Computed values

Formula & Symmetry & Method & Computed gap of one spin [eV] \\
\hline
MnRhAsO6 & P-31c & HSE06 & 4.09 \\
cubic Sr4CuFe3O12 (strontium copper iron oxide) & No. 229 & HSE06 & 0.50 \\
orthorhombic MnCr2VO8 (manganese chromium vanadium oxide) & No. 65 & HSE06 & 2.21 \\
tetragonal Cs5PdO2Se & No. 123 & HSE06 & 2.75 \\